Calculated properties

With r2SCAN, we obtain for PdIn (space group C2/m) a plasma frequency of 5.57 eV, a rms Fermi velocity of 8.06 ×10⁵ m/s, a resistivity times mean free path of 13.3 ×10⁻¹⁶ Ω m², a lowest plasma frequency of 4.30 eV, a highest plasma frequency of 6.68 eV and a resistivity times mean free path along best axis of 9.74 ×10⁻¹⁶ Ω m².
With r2SCAN+rVV10, we obtain for LaSnBi3 (space group Pbcm) a plasma frequency of 4.00 eV, a rms Fermi velocity of 7.13 ×10⁵ m/s, a resistivity times mean free path of 25.2 ×10⁻¹⁶ Ω m², a lowest plasma frequency of 1.41 eV, a highest plasma frequency of 5.26 eV and a resistivity times mean free path along best axis of 15.5 ×10⁻¹⁶ Ω m².
With r2SCAN, we obtain for Ti6ZnSn (space group Pm-3) a plasma frequency of 2.22 eV, a rms Fermi velocity of 1.72 ×10⁵ m/s and a resistivity times mean free path of 19.3 ×10⁻¹⁶ Ω m².
With r2SCAN, we obtain for MnCuGaAl (space group Pmmm) a plasma frequency of 6.38 eV, a rms Fermi velocity of 7.85 ×10⁵ m/s, a resistivity times mean free path of 10.6 ×10⁻¹⁶ Ω m², a lowest plasma frequency of 6.06 eV, a highest plasma frequency of 6.88 eV and a resistivity times mean free path along best axis of 9.17 ×10⁻¹⁶ Ω m².
With r2SCAN, we obtain for W3RuIr2 (space group P4/mmm) a plasma frequency of 7.02 eV, a rms Fermi velocity of 6.93 ×10⁵ m/s, a resistivity times mean free path of 7.30 ×10⁻¹⁶ Ω m², a lowest plasma frequency of 4.93 eV, a highest plasma frequency of 7.86 eV and a resistivity times mean free path along best axis of 5.72 ×10⁻¹⁶ Ω m².
With r2SCAN, we obtain for ScHf3Co2 (space group Pmc21) a plasma frequency of 2.71 eV, a rms Fermi velocity of 2.52 ×10⁵ m/s, a resistivity times mean free path of 18.5 ×10⁻¹⁶ Ω m², a lowest plasma frequency of 2.04 eV, a highest plasma frequency of 3.61 eV and a resistivity times mean free path along best axis of 10.5 ×10⁻¹⁶ Ω m².
Calculations on Ta4FeGe3 (space group I4/mcm) with r2SCAN yield a plasma frequency of 2.46 eV, a rms Fermi velocity of 2.95 ×10⁵ m/s, a resistivity times mean free path of 26.1 ×10⁻¹⁶ Ω m², a lowest plasma frequency of 2.21 eV, a highest plasma frequency of 2.90 eV and a resistivity times mean free path along best axis of 21.2 ×10⁻¹⁶ Ω m².
Calculations on CoPdSb6 (space group C2/m) with r2SCAN+rVV10 yield a plasma frequency of 2.42 eV, a rms Fermi velocity of 3.64 ×10⁵ m/s, a resistivity times mean free path of 33.1 ×10⁻¹⁶ Ω m², a lowest plasma frequency of 2.34 eV, a highest plasma frequency of 2.49 eV and a resistivity times mean free path along best axis of 30.9 ×10⁻¹⁶ Ω m².
Calculations on SrScPd2Al4 (space group Amm2) with r2SCAN yield a plasma frequency of 3.73 eV, a rms Fermi velocity of 4.27 ×10⁵ m/s, a resistivity times mean free path of 16.6 ×10⁻¹⁶ Ω m², a lowest plasma frequency of 3.31 eV, a highest plasma frequency of 4.26 eV and a resistivity times mean free path along best axis of 13.7 ×10⁻¹⁶ Ω m².
With r2SCAN, we obtain for Sc5Ni4Ir (space group P4/mmm) a plasma frequency of 5.26 eV, a rms Fermi velocity of 5.41 ×10⁵ m/s, a resistivity times mean free path of 10.1 ×10⁻¹⁶ Ω m², a lowest plasma frequency of 5.18 eV, a highest plasma frequency of 5.30 eV and a resistivity times mean free path along best axis of 9.68 ×10⁻¹⁶ Ω m².
Calculations on TiNbGaN (space group P-6m2) with r2SCAN yield a plasma frequency of 4.25 eV, a rms Fermi velocity of 3.95 ×10⁵ m/s, a resistivity times mean free path of 11.7 ×10⁻¹⁶ Ω m², a lowest plasma frequency of 2.59 eV, a highest plasma frequency of 4.87 eV and a resistivity times mean free path along best axis of 9.12 ×10⁻¹⁶ Ω m².
With r2SCAN, we obtain for CaCuSn (space group P-6m2) a plasma frequency of 4.89 eV, a rms Fermi velocity of 9.19 ×10⁵ m/s, a resistivity times mean free path of 19.9 ×10⁻¹⁶ Ω m², a lowest plasma frequency of 3.59 eV, a highest plasma frequency of 6.78 eV and a resistivity times mean free path along best axis of 11.1 ×10⁻¹⁶ Ω m².